{"formula": "a-Al₄₀O₆₀ (at.%)", "case": "silver interstitial defect (Agᵢ)", "xc": "HSE06", "remark": "this method missed its lab check; a learned potential made the glass; only 3 of 6 sites gave a value; often inside a band", "site-to-site standard deviation of the vertical transition level (+1 → +2) relative to the valence band maximum [eV]": 0.12}